DFT results

crystal & symmetry & case & theory & remark & result \\
\hline
SrRu2S4O2 & C2, monoclinic & -2% biaxial strain in the (001) plane & DFT-r2SCAN & - & lowest optical phonon at the zone centre (negative if imaginary) -45.81 cm⁻¹ \\
GeO & Imm2, orthorhombic & at 4 GPa & rVV10 & - & lowest optical phonon at the zone centre (negative if imaginary) 119.3 cm⁻¹ \\
CuAsS & P-3m1 & - & PET-OMat-S (machine-learned potential) & - & lowest optical phonon at the zone centre (negative if imaginary) 61.32 cm⁻¹ \\
Ca4NAsTe & Cmcm & - & PET-OMat-S (machine-learned potential) & - & lowest optical phonon at the zone centre (negative if imaginary) 33.31 cm⁻¹ \\
Co2NbSi2 & I4/mmm, tetragonal & +1.6% biaxial strain in the (100) plane & DFT-r2SCAN & - & lowest optical phonon at the zone centre (negative if imaginary) 142.0 cm⁻¹ \\
ZrNiCuAl & P-6m2 & - & PET-OMat-S (machine-learned potential) & - & lowest optical phonon at the zone centre (negative if imaginary) 112.4 cm⁻¹ \\
NbS & P-6m2, hexagonal & -2% biaxial strain in the (10-10) plane & DFT-r2SCAN & - & lowest optical phonon at the zone centre (negative if imaginary) 374.9 cm⁻¹ \\
AgMn2GaTe4 & I-42m & on the lattice of AgMn2InTe4 & DFT-PBEsol & - & lowest optical phonon at the zone centre (negative if imaginary) 41.07 cm⁻¹ \\
TiZrTaSe6 & P3m1, trigonal & -0.75% biaxial strain in the (0001) plane & r2SCAN+rVV10 & - & lowest optical phonon at the zone centre (negative if imaginary) 21.51 cm⁻¹ \\
HfZrP2S2 & Imm2 & - & PET-MAD-S 1.6 (machine-learned potential) & - & lowest optical phonon at the zone centre (negative if imaginary) 113.7 cm⁻¹ \\
full-Heusler TaFe2Al & Fm-3m & at 8 GPa & DFT-r2SCAN & - & lowest optical phonon at the zone centre (negative if imaginary) 236.0 cm⁻¹; mean lattice thermal conductivity at 300 K 41.38 W/(m K); mean lattice thermal conductivity at 300 K with a single isotope of each element 41.94 W/(m K) \\
MgSnN2 & Cm, monoclinic & - & DFT-PBEsol & - & lowest optical phonon at the zone centre (negative if imaginary) 101.2 cm⁻¹ \\
NaRa2O6I & Fm-3m & - & r2SCAN+D3(BJ) & - & lowest optical phonon at the zone centre (negative if imaginary) 90.04 cm⁻¹; mean electronic relative permittivity 3.416; long-wavelength refractive index (mean over directions) 1.848; birefringence (extraordinary less ordinary index) 0.000 \\
RuWO4 & I41md & - & MACE-MPA-0 (machine-learned potential) & - & lowest optical phonon at the zone centre (negative if imaginary) 109.0 cm⁻¹ \\
TlBiTe2 & R3m, rhombohedral & - & DFT-r2SCAN & - & lowest optical phonon at the zone centre (negative if imaginary) 36.69 cm⁻¹ \\
Cu2ZnSi2 & C2/m, monoclinic & - & DFT-PBEsol & - & lowest optical phonon at the zone centre (negative if imaginary) 33.69 cm⁻¹ \\
AgInSn2 & P4/mmm & - & DFT-PBEsol & - & lowest optical phonon at the zone centre (negative if imaginary) 39.98 cm⁻¹ \\
2H-NbS2 & P63/mmc, hexagonal & +3% uniaxial strain along [11-20], other dimensions held & GFN1-xTB (tight binding) & doubtful: it relaxed to a cell whose proportions differ from the given one's by over 8% & lowest optical phonon at the zone centre (negative if imaginary) 24.20 cm⁻¹ \\
Ba2N & P4/nmm & - & DFT-r2SCAN & - & lowest optical phonon at the zone centre (negative if imaginary) 23.20 cm⁻¹ \\
MgMnC2O6 & R-3 & -1.5% biaxial strain in the (10-10) plane & DFT-r2SCAN & - & lowest optical phonon at the zone centre (negative if imaginary) 175.9 cm⁻¹ \\
CdLaY & Cmcm, orthorhombic & - & DFT-PBEsol & - & lowest optical phonon at the zone centre (negative if imaginary) 59.02 cm⁻¹; electron-phonon coupling constant λ 0.456; electrons' mean free path at 300 K 3.478 nm \\
Rb2NaNbO4 & I-42m, tetragonal & - & DFT-PBEsol & - & lowest optical phonon at the zone centre (negative if imaginary) 65.93 cm⁻¹; mean electronic relative permittivity 2.723; long-wavelength refractive index (mean over directions) 1.650; birefringence (extraordinary less ordinary index) 0.063 \\
Nb5Pd & Cmmm, orthorhombic & -2% biaxial strain in the (010) plane & DFT-PBEsol & - & lowest optical phonon at the zone centre (negative if imaginary) 115.8 cm⁻¹ \\
YScIn2N4 & C2/m, monoclinic & - & DFT-r2SCAN & - & lowest optical phonon at the zone centre (negative if imaginary) 121.1 cm⁻¹; mean lattice thermal conductivity at 300 K 8.226 W/(m K); mean lattice thermal conductivity at 300 K with a single isotope of each element 8.230 W/(m K) \\